ordered In0.5Al0.5P (space group P-4m2), +2.4% biaxial strain in the (100) plane by GFN1-xTB (tight binding) => average volume per atom 24.5 Å3/atom